1. CuHg (Cmcm), NM calculation: r2SCAN meta-GGA ΔE$_f$ 0.20 eV/atom
2. Y3CuO6 (P-1): r2SCAN meta-GGA ΔE$_f$ -3.07 eV/atom
3. MoCr$_4$ (I4/m): DFT (PBEsol) ΔE$_f$ 0.07 eV/atom
4. CuZn$_2$AlS$_4$ (I$\bar{4}$2m): r2SCAN meta-GGA ΔE$_f$ -0.98 eV/atom
5. GaSi$_4$C$_4$N (R3m): r2SCAN meta-GGA ΔE$_f$ -0.37 eV/atom
6. CoPt4 (I4/m): r2SCAN meta-GGA ΔE$_f$ -0.08 eV/atom
7. SrAgScS$_3$ (P2$_1$/m): r2SCAN meta-GGA ΔE$_f$ -1.75 eV/atom
8. CoAs$_2$O$_6$ (P$\bar{3}$1m): DFT (PBEsol) ΔE$_f$ -1.18 eV/atom
9. Pd2AuZn (P4/mmm): r2SCAN meta-GGA ΔE$_f$ -0.40 eV/atom
10. GeSi2Te5 (P-3m1): r²SCAN+rVV10 ΔE$_f$ 0.09 eV/atom
11. Sc$_2$Ti$_3$Ga$_4$ (P2$_1$/c): r2SCAN meta-GGA ΔE$_f$ -0.58 eV/atom
12. Na$_2$MgSiO$_4$ (Pna2$_1$): r2SCAN meta-GGA ΔE$_f$ -2.67 eV/atom
13. weberite Na$_2$CuFeF$_7$ (C2/c): r²SCAN+U ΔE$_f$ -2.59 eV/atom
14. CsKMgPb (P21/m): WC ΔE$_f$ -0.22 eV/atom
15. Ni$_5$Mn$_2$Sb (I4/mmm): OFR2 (remark: doubtful: it includes the strain energy of another functional's geometry) ΔE$_f$ -0.16 eV/atom
16. La$_3$MnGaSe$_7$ (P6$_3$): r²SCAN+rVV10 ΔE$_f$ -1.81 eV/atom
17. La$_3$S$_4$ (R$\bar{3}$m): rVV10 ΔE$_f$ -2.20 eV/atom [experiment: La3S4 (I-43d): formation enthalpy -401 kcal/mol (298 K)]
18. CeCoIn5 (P4/mmm): r2SCAN meta-GGA ΔE$_f$ -0.33 eV/atom
19. KPb2InCl6 (R3): r²SCAN+rVV10 ΔE$_f$ -1.49 eV/atom
20. C8H14O12Zn (P-1): r²SCAN+rVV10 ΔE$_f$ -0.87 eV/atom
21. Sr$_2$Pt$_4$InSn$_3$ (P$\bar{4}$m2): r2SCAN meta-GGA ΔE$_f$ -0.85 eV/atom
22. Cs$_3$Rb$_2$AuBi$_2$ (R$\bar{3}$m): BEEF-vdW ΔE$_f$ -0.44 eV/atom
23. NbPdAs$_2$ (Pnma): r2SCAN meta-GGA ΔE$_f$ -0.58 eV/atom
24. Mg$_2$Pd$_8$Ag (C2/m): r2SCAN meta-GGA ΔE$_f$ -0.34 eV/atom
25. Sc4SnGeS2 (P2/c), 2 + 2 superlattice: PET-MAD-S 1.6 (machine-learned potential) ΔE$_f$ -1.42 eV/atom
26. RbBiGeS4 (P21/c): r2SCAN meta-GGA ΔE$_f$ -0.76 eV/atom
27. monoclinic Cs₃ErTe₃ (C2/m): HSE06 hybrid DFT ΔE$_f$ -1.38 eV/atom
28. calcium pyrotantalate (P2$_1$): r2SCAN meta-GGA ΔE$_f$ -3.33 eV/atom
29. CdNiPuO$_6$ (C2/c): r²SCAN+U ΔE$_f$ -1.74 eV/atom
30. Ti$_4$Cr$_2$Ge$_5$ (Ibam): r2SCAN meta-GGA ΔE$_f$ -0.49 eV/atom
31. CdHgBe$_2$Te$_4$ (P3m1): r2SCAN meta-GGA ΔE$_f$ -0.32 eV/atom
32. KGaPbS4 (I-4): PBEsol+D3(BJ) ΔE$_f$ -0.70 eV/atom